| compound | space group | functional | result |
|---|---|---|---|
| Rb(O2)3 | C2/c | r²SCAN shifted to the HSE06 gap | refractive index n at 589 nm for polarisation normal to (100) 0.45; index of refraction along c at a wavelength of 589 nm 1.38; n (E ∥ b, λ = 589 nm) 1.76 |
| AgGaSnSe4 | I-4, #82 | r²SCAN+rVV10 shifted to the HSE06 gap | ordinary-ray index of refraction at a wavelength of 589 nm 3.17; index of refraction along c at a wavelength of 589 nm 3.22 |
| CaBi6O4(AsO4)4 | P-1, #2 | r²SCAN shifted to the HSE06 gap with spin–orbit coupling | refractive index n at 23° from [010] (λ = 589 nm) 2.14; n(589 nm) at 63° from the a axis 2.18; refractive index (589 nm, 37° from c) 2.20 |
| La4As2O4S5 | P1 | r²SCAN shifted to the HSE06 gap | n(589 nm) at 44° from the a axis 2.47; refractive index (589 nm, 55° from c) 2.56; refractive index (589 nm, 43° from c) 2.68 |
| NaAgSn2Cl6 | R3 | r²SCAN+rVV10 shifted to the HSE06 gap | ordinary-ray index of refraction at a wavelength of 589 nm 2.05; index of refraction along c at a wavelength of 589 nm 2.00 |
| Fr3Cu3Sb2 | R-3m, #166 | r²SCAN+rVV10 shifted to the HSE06 gap | ordinary-ray index of refraction at a wavelength of 589 nm 3.29; index of refraction along c at a wavelength of 589 nm 3.10 |
| SrMg5Br12 | C2/m, #12 | r²SCAN+rVV10 shifted to the HSE06 gap | index of refraction at 589 nm for light polarized perpendicular to the ab-plane 1.84; n (E ∥ b, λ = 589 nm) 1.87; RI at 589 nm (along a) 1.87 |
| Th2H2TeS2 | R-3m, #166 | r²SCAN shifted to the HSE06 gap with spin–orbit coupling | ordinary-ray index of refraction at a wavelength of 589 nm 2.96; index of refraction along c at a wavelength of 589 nm 2.92 |
| LiAc4CuO8 | Cmmm, #65 | r²SCAN shifted to the HSE06 gap | RI at 589 nm (along a) 2.47; n (E ∥ b, λ = 589 nm) 2.11; index of refraction along c at a wavelength of 589 nm 2.46 |
| Sb2O2S | P2_1/m, #11 | r²SCAN+rVV10 shifted to the HSE06 gap | n(589 nm) at 3° from the a axis 2.26; index of refraction at 589 nm almost perpendicular to the ab-plane 2.56; n (E ∥ b, λ = 589 nm) 2.74 |
| weberite Mn2Sb2O7 | - | r²SCAN+U shifted to the HSE06 gap | ordinary-ray index of refraction at a wavelength of 589 nm 1.98; index of refraction along c at a wavelength of 589 nm 1.99 |
| K2Pd(SeO4)2 | P-1, #2 | r²SCAN shifted to the HSE06 gap | refractive index (589 nm, 24° from c) 1.59; refractive index n at 24° from [010] (λ = 589 nm) 1.72; n(589 nm) at 31° from the a axis 1.73 |
| KNpN2 | C2/m, #12 | r²SCAN shifted to the HSE06 gap | refractive index (589 nm, 31° from c) 2.03; n (E ∥ b, λ = 589 nm) 2.29; n(589 nm) at 19° from the a axis 2.73 |
| KLiPaCl6 | P-31c, #163 | r²SCAN+rVV10 shifted to the HSE06 gap | ordinary-ray index of refraction at a wavelength of 589 nm 1.67; index of refraction along c at a wavelength of 589 nm 1.65 |
| rhombohedral perovskite PrAlO3 | - | r²SCAN shifted to the HSE06 gap | ordinary-ray index of refraction at a wavelength of 589 nm 2.04; index of refraction along c at a wavelength of 589 nm 2.02 |
| C16H12N6O2 | P2_1/c, #14 | r²SCAN+rVV10 shifted to the HSE06 gap | refractive index (589 nm, 32° from c) 1.77; n (E ∥ b, λ = 589 nm) 1.83; n(589 nm) at 50° from the a axis 1.93 |